First-principles data

crystal, space group, theory, remark, result
LaRu3As2, P6/mmm, DFT (r2SCAN), -, unit cell volume (Z = 1) 104.9 Å³
Rh5Bi8, P2/m, r2SCAN+rVV10, -, unit cell volume 309.7 Å³; number of formula units Z 1
Ti5Ga, P2/m, DFT-PBEsol, doubtful: it relaxed to a cell whose proportions differ from the given one's by over 8%, unit cell volume 95.82 Å³; number of atoms in the cell 6
Ho21Ga40Sb2, P-1, hybrid DFT (HSE06), -, unit cell volume 1314 Å³; number of formula units Z 1
BaSn2Te3, C2/m, DFT-PBEsol, -, unit cell volume 416.6 Å³; number of atoms in the cell 12
antifluorite K2Se, Fm-3m, SevenNet-0 (machine-learned potential), -, unit cell volume (Z = 4) 466.0 Å³; volume per atom 38.83 Å³
Te5Se, P2, PBE+D3, -, unit cell volume (6 atoms) 192.2 Å³
K2Sb(SO4)F3, P212121, DFT (r2SCAN), -, unit cell volume 718.5 Å³; number of formula units Z 4; volume per atom 16.33 Å³